DFT results

Formula; Symmetry; Case; Theory; Remark; Result
Li2AgI3; Cc; -; r2SCAN+rVV10; -; conduction-band effective mass 0.35 m_0
InRhF₆; No. 12; at 300 kelvin; r2SCAN+rVV10; -; "frequency at 50% cumulative lattice thermal conductivity for 100 nm grains 78 1/cm; frequency at 90% cumulative lattice thermal conductivity for 100 nm grains 238 1/cm"
AuMg₄; No. 139; -; DFT-r2SCAN; -; formation enthalpy -0.25 eV atom⁻¹
BaNbTeO₆; No. 163; -; DFT-r2SCAN; -; "PDOS(E_F) of barium 5d orbitals per eV per atom of Ba 0.027; PDOS(E_F) of niobium 4d orbitals per eV per atom of Nb 0.53; PDOS(E_F) of tellurium 5s orbitals per eV per atom of Te 0.54; PDOS(E_F) of tellurium 5p orbitals per eV per atom of Te 0.026; PDOS(E_F) of oxygen 2p orbitals per eV per atom of O 0.15"
CaPtAl₄; No. 51; -; DFT-r2SCAN; -; "optical absorption per unit volume of a small spherical particle in water between 400 and 700 nm 8.7 μm²/μm³; optical absorption per unit volume of a small spherical particle in water between 700 and 1350 nm 2.4 μm²/μm³"
Nb₃Co₂Rh; No. 8; under 12 GPa; optPBE-vdW; -; electronic DOS in a window of about ±0.4 eV centered on the Fermi energy 1.067 states/eV per atom
Bi₂(CO₃)₃; No. 199; -; DFT-r2SCAN; -; "⟨q_Bader⟩(Bi) 2.16 e; ⟨q_Bader⟩(C) 2.37 e; ⟨q_Bader⟩(O) -1.27 e"
Sc₄IrPd₂Ag; No. 166; -; DFT-r2SCAN; -; density of states at the Fermi level with spin-orbit coupling 0.54 per eV per atom
K₂Cu₂NpSe₄; No. 12; -; r2SCAN+rVV10; -; magnetic moment per atom 0.00 μB/atom
CaMg30MnO32; P4/mmm; -; r2SCAN+U; -; on-site magnetic moment m_Mn 4.20 μ_B
Nb₄Mo₂C₃As₃; No. 15; -; DFT-r2SCAN; -; worst-axis ρ_0λ 23.4 ×10⁻¹⁶ Ω m²
Zr₃TaRu₄; No. 166; -; DFT-r2SCAN; -; "PDOS(E_F) of zirconium 4d orbitals per eV per atom of Zr 0.30; PDOS(E_F) of tantalum 5d orbitals per eV per atom of Ta 0.52; PDOS(E_F) of ruthenium 4d orbitals per eV per atom of Ru 0.52"
Sr₈Fe₂Ru₂O₁₃; No. 12; -; r2SCAN+U; -; "first moment of the normalized strontium partial phonon density of states 141 1/cm; first moment of the normalized iron partial phonon density of states 268 1/cm; first moment of the normalized ruthenium partial phonon density of states 203 1/cm; first moment of the normalized oxygen partial phonon density of states 368 1/cm"
Ba₂CoInO₅; No. 4; -; r2SCAN+U shifted to the HSE06 gap; -; "static refractive index n(0) 2.01; optical permittivity ε_opt 4.04; refractive index n (λ = 589 nm) 2.08; zero-frequency electronic birefringence Δn(0) 0.046; birefringence at 589 nm 0.051; constringence 17"
BaAg₂CuV₂O₈; No. 2; -; r2SCAN+U; -; spontaneous magnetization 0.061 T
cubic Sm3Au3Bi4; I-43d; antisite Au on the Sm sublattice; r2SCAN+rVV10 with HSE06 band edges; "further charges may be stable; 4f levels left out"; "charge-state transition level (0/-) referenced to the VBM 0.01 eV; charge-state transition level (0/-) under the CBM 0.76 eV; charge-state transition level (-/2-) referenced to the VBM 0.04 eV; charge-state transition level (-/2-) under the CBM 0.73 eV"
LaMgSi; No. 62; -; DFT-r2SCAN; -; "unscreened Drude ħω_p 2.35 eV; smallest eigenvalue of the unscreened plasma frequency tensor 2.10 eV; energy of the lowest plasmon mode 13.00 eV; absorptance averaged over the solar spectrum in the opaque limit 50 %; T_vis of a 10 nm film 25 %; bandwidth of hyperbolic dispersion 0.00 eV"
K₅OI₂Br; No. 71; -; r2SCAN+rVV10; -; conduction-band effective mass 0.40 m_0
HfTi₂Mo; No. 123; -; DFT-r2SCAN; -; "bare plasma frequency ω_pl 4.87 eV; RMS Fermi velocity 3.23 ×10⁵ m/s; product of resistivity and mean free path 7.10 ×10⁻¹⁶ Ω m²; lowest free-carrier plasma energy 3.90 eV; ω_p,max 5.29 eV; resistivity scaling figure of merit ρλ for the best axis 5.91 ×10⁻¹⁶ Ω m²"
LiCd2InSe4; Cm; -; r2SCAN+rVV10; -; "E_hull 17 meV/atom; energy of cohesion 3.08 eV atom⁻¹; density ρ 5.07 g/cm^3"
Cs2FeSnBr6; Immm; -; r2SCAN+U+rVV10 shifted to the HSE06 gap; -; "direct contribution to the absorption coefficient at 589 nm 0.00 per μm; limiting efficiency of a 0.5-micrometre-thick solar cell based on the direct absorption spectrum 7.5 %"
Sr₂ZnF₆; No. 64; -; DFT-r2SCAN; has imaginary modes; "most imaginary phonon frequency -65 1/cm; high-frequency edge of the phonon DOS 536 1/cm; maximum longitudinal phonon frequency at the Gamma point 536 1/cm"
La2Ru2GeSi; P4mm; Pb substituting for Si, 1 in 4; DFT-r2SCAN; -; energy of substitution 1.53 eV
Sr₂MgCu₂; No. 127; -; DFT-r2SCAN; -; "shear modulus 12.4 GPa; tensile modulus 33.1 GPa; Poisson's coefficient ν 0.33; density ρ 4.02 g/cm^3; bulk modulus under hydrostatic loading 32.4 GPa; universal anisotropy index A^U 5.6"